With r2SCAN+rVV10, we obtain for As4 Ru3 Te2 (space group P21/c) a density of 8.47 g/cm³, an energy above competing phases of 6 meV/atom and a cohesive energy of 4.62 eV/atom.
With r2SCAN+rVV10, we obtain for B1 K1 O5 U1 (space group P1) a density of 5.02 g/cm³, an energy above competing phases of 35 meV/atom and a cohesive energy of 6.35 eV/atom.
With r2SCAN+U+rVV10, we obtain for CsNiBr3 (space group P63/mmc) a density of 4.78 g/cm³ and an energy above competing phases of -47 meV/atom.
With PBE, we obtain for Au1 P2 Sr2 (space group P63/mmc) a density of 5.67 g/cm³, an energy above competing phases of 57 meV/atom, a cohesive energy of 3.58 eV/atom and a states at Fermi level of 0.03 per eV per atom.
Calculations on Ag2 Nb1 Rb1 S4 (space group Ama2) with r2SCAN+rVV10 yield a density of 4.01 g/cm³, an energy above competing phases of 14 meV/atom and a cohesive energy of 4.14 eV/atom.
Calculations on Se4 Sm2 Sr1 (space group I-42d) with r2SCAN+rVV10 yield a density of 6.58 g/cm³ and an energy above competing phases of 9 meV/atom.
Calculations on C1 N1 Zr2 (space group R-3m) with PBEsol yield a density of 7.047 g/cm³, a mean distance to the nearest neighbour of 2.304 Å, a lattice constant a of 3.263 Å, a lattice constant c of 15.98 Å and a mean distance from the Zr site to its 6 nearest neighbours of 2.307 Å.
Calculations on Cl6 Li1 Sc1 Tl2 (space group Fm-3m) with r2SCAN+rVV10 yield a density of 4.58 g/cm³, an energy above competing phases of -8 meV/atom and a cohesive energy of 3.80 eV/atom. Experimentally, Cl6 Li1 Sc1 Tl2 (phase not stated) has a density of 4.43 g/cm³ (single crystal, undoped).
With PBEsol, we obtain for K2Ba2W3O12 (space group P1) a density of 4.71 g/cm³.
With PBE, we obtain for Cs2 Hg1 Pb1 (space group Cmcm) a density of 5.55 g/cm³ and a cohesive energy of 1.37 eV/atom.
With r2SCAN+U, we obtain for Fe1 Mg1 Mo2 O8 (space group P2) a density of 4.94 g/cm³ and an energy above competing phases of 44 meV/atom.
Calculations on Li3 O4 V1 (space group I-42m) with PBE yield a density of 2.59 g/cm³, an energy above competing phases of 15 meV/atom and a cohesive energy of 5.21 eV/atom.
With r2SCAN, we obtain for half-Heusler ScAuSn (space group F-43m) a density of 8.87 g/cm³, an energy above competing phases of -165 meV/atom and a cohesive energy of 4.39 eV/atom.
Calculations on Co9 Cu2 Ni6 Y2 (space group C2/m) with r2SCAN yield a density of 8.25 g/cm³, a cohesive energy of 4.66 eV/atom and a states at Fermi level of 0.76 per eV per atom.
Calculations on Ac2 Cu1 Ga1 (space group Fm-3m) with PBEsol yield a density of 8.88 g/cm³ and a states at Fermi level of 0.82 per eV per atom.
With r2SCAN+rVV10, we obtain for C1 Cl2 Sc2 (space group R-3m) a density of 3.19 g/cm³ and a cohesive energy of 5.63 eV/atom.